r²SCAN+rVV10 shifted to the HSE06 gap run on monoclinic Sn₂GeS₄ in P2₁/m, #11 finished: refractive index at long wavelengths = 2.89, electronic permittivity = 8.37, refractive index at 589 nm = 3.29, birefringence at long wavelengths = 0.114, birefringence at 589 nm = 0.226, onset of direct absorption at 1 per μm = 2.31 eV
r²SCAN run on trigonal Ca₉O₂F₁₄ in P3̄, #147 finished: energy above hull = 44 meV/atom, cohesive energy = 5.51 eV/atom, density = 3.01 g/cm³
r²SCAN+U run on monoclinic CaLaNiTaO₆ in Pc, #7 finished: density = 6.97 g/cm³, energy above competing phases = -8 meV/atom
r²SCAN run on orthorhombic silver tetrachloropalladate(II) in Cmce, #64 (remark: elastically unstable) finished: elastic constant (C11) = 47.9 GPa, elastic constant (C12) = 28.5 GPa, elastic constant (C13) = 29.3 GPa, elastic constant (C22) = 33.0 GPa, elastic constant (C23) = 29.2 GPa, elastic constant (C33) = 33.2 GPa
r²SCAN+rVV10 run on CuAu(101) on WO2(100) (tugarinovite structure) finished: work of separation = 1.41 J/m², work of adhesion (at most twice the metal's surface energy) = 1.41 J/m², contact angle = 90 degrees, spacing = 1.96 Å
r²SCAN run on NbCrAlC in P63mc finished: quadrupole coupling size (Cr) = 6.20 MHz, highest NQR line (Cr) = 3.18 MHz, field gradient Vzz (Al) = -3.91 ×10²¹ V/m², field gradient's asymmetry (Al) = 0.04, quadrupole coupling size (Al) = 13.8 MHz, highest NQR line (Al) = 4.15 MHz
r²SCAN run on orthorhombic NiZnSi in Pnma, #62 finished: unscreened plasma energy of free electrons = 3.97 eV, least unscreened plasma energy over polarisations = 3.56 eV, lowest plasmon = 18.40 eV, plasmonic quality −ε1/ε2 at 633 nm = 0.08, sunlight absorbed by an opaque piece = 42 %, daylight through a 10 nm film = 24 %
N12 run on Pd3AuInSn in P3m1 finished: density of states within about 0.2 eV of the Fermi level = 0.411 states/eV per atom
HSE06 run on orthorhombic ordered Cd₀.₇₅Zn₀.₂₅Se in Amm2, #38 finished: lowest optical phonon at the zone centre (negative if imaginary) = 37.94 cm⁻¹
WC run on WC-type zirconium monotelluride (remark: doubtful: it includes the strain energy of another functional's geometry) finished: energy of formation = -0.96 eV per atom
r²SCAN+rVV10 run on tetragonal CuInS₂ (110) deposited on cubic TbNiSb (110) finished: work of separation = 1.45 J/m², shortest distance across = 2.28 Å, interface dipole = 1.23 eV
optB88-vdW run on Ag2InGaSe4 in I-4 (remark: doubtful: it includes the strain energy of another functional's geometry) finished: energy of formation = -0.32 eV per atom